Simulation summary

| formula | space group | case | theory | remark | result |
|---|---|---|---|---|---|
| FINa6O8S2 | Fm-3m, no. 225 | - | DFT (r2SCAN) | - | shortest S–O bond length 1.49 Å; shortest Na–F bond length 2.19 Å; shortest Na–I bond length 2.93 Å |
| Cd0.75Rh0.25Se | P63mc | random alloy | r²SCAN+rVV10 | The cell didn't keep the structure that is given, since its atoms lie 0.40 Å (rms) from their sites, so its values are those of a distorted form; One of its two starts of the spins gave no result, and may have been far lower, so its energies are only upper limits | enthalpy of mixing 122.3 meV per atom; enthalpic interaction parameter 1.305 eV per shared site; mass density 6.11 g/cm^3; V/V_Vegard − 1 -1.3 % |
| EuAgAs | P63/mmc | - | DFT (r2SCAN) | - | second-order elastic constant C11 134 GPa; second-order elastic constant C12 55.6 GPa; second-order elastic constant C13 30.8 GPa; second-order elastic constant C33 66.9 GPa; second-order elastic constant C44 32.8 GPa |
| rhombohedral ErFO | - | conduction-band electrons | hybrid DFT (HSE06) | - | thermopower at 300 K for a doping level of 1e+18 cm⁻³ -663 uV/K; thermopower at 300 K for a doping level of 1e+19 cm⁻³ -464 uV/K; thermopower at 300 K for a doping level of 1e+20 cm⁻³ -266 uV/K; thermopower at 300 K for a doping level of 1e+21 cm⁻³ -80 uV/K |